Calculated properties

r2SCAN+U+rVV10 gives TlVHBr2 (Pmn21) a magnetic moment of 0.00 μB per formula unit.
HSE06 gives TlCoF6 (P-1) a magnetic moment of 0.00 μB per formula unit.
r²SCAN gives Cs2Rb4O (I4/mmm) a magnetic moment of 0.00 μB per formula unit.
r2SCAN+rVV10 gives HgReO3 (P4mm) a magnetic moment of 0.00 μB per formula unit.
r²SCAN gives Er2CuAu (Fm-3m) (remark: another spin order may be lower) a magnetic moment of 5.67 μB per formula unit.
r²SCAN gives ZnCoSe2 (R3m) a magnetic moment of 0.00 μB per formula unit.
GGA-PBEsol gives Co16Al14SiB (Cm) a magnetic moment of 0.00 μB per formula unit.
r²SCAN gives Cr2O5 (C2/c) a magnetic moment of 0.00 μB per formula unit.
HSE06 predicts that rock-salt magnesium telluride has a magnetic moment of 0.00 μB per formula unit.
r²SCAN predicts that MnBe2 (P63/mmc) has a magnetic moment of 0.00 μB per formula unit.
HSE06 predicts that Mg2MnN3 (P-1) has a magnetic moment of 0.00 μB per formula unit.
HSE06 predicts that Be7Mn2O11 (P21) has a magnetic moment of 0.00 μB per formula unit.
GGA-PBEsol gives iron monoboride (Cmcm) a magnetic moment of 1.13 μB per formula unit.
GAM gives rhenium(VI) fluoride (R-3) (remark: another spin order may be lower) a magnetic moment of 1.00 μB per formula unit.
r²SCAN gives K2Mg(CO3)2 (R-3m) a magnetic moment of 0.00 μB per formula unit.
r²SCAN predicts that α-dilanthanum trisulfide has a magnetic moment of 0.00 μB per formula unit.
r2SCAN+rVV10 predicts that PN5S3F2 (R3m) has a magnetic moment of 0.00 μB per formula unit.
r2SCAN+rVV10 predicts that MgGa2ZrN4 (P-3m1) has a magnetic moment of 0.00 μB per formula unit.
r2SCAN+rVV10 gives Cs3Ag2Hg7 (I4/mmm) a magnetic moment of 0.00 μB per formula unit.
r2SCAN+rVV10 gives FeSc2RuTe6 (Pm) a magnetic moment of 0.00 μB per formula unit.
r2SCAN+rVV10 gives Sc4SbS2 (Cmcm) a magnetic moment of 0.00 μB per formula unit.
r²SCAN gives LiBa2Fe2N3 (C2/c) a magnetic moment of 0.00 μB per formula unit.
r2SCAN+rVV10 gives SnNbSe4 (P2/m) a magnetic moment of 0.00 μB per formula unit.
r²SCAN predicts that CoBeAs (Pnma) has a magnetic moment of 0.7 μB per formula unit.
r2SCANh gives Ag2InAlO4 (P-3m1) a magnetic moment of 0.00 μB per formula unit.
r²SCAN gives Be2Am2GeO7 (P-421m) a magnetic moment of 12.0 μB per formula unit.
HSE06 gives zirconium(IV) oxide (P42/nmc) a magnetic moment of 0.00 μB per formula unit.
r²SCAN gives MnIn2IO8 (Cmmm) a magnetic moment of 0.00 μB per formula unit.
HSEsol predicts that Zr3CoAl3Sn2 (P-62m) has a magnetic moment of 1.53 μB per formula unit.
r2SCAN+rVV10 predicts that K2EuGeSe5 (P21/c) has a magnetic moment of 7.00 μB per formula unit.
r²SCAN predicts that MgVF5 (C2/c) (remark: other calculations of this phase find no net moment) has a magnetic moment of 2.00 μB per formula unit.
PBE+U gives GdNi5As3 (Cmcm) a magnetic moment of 0.00 μB per formula unit.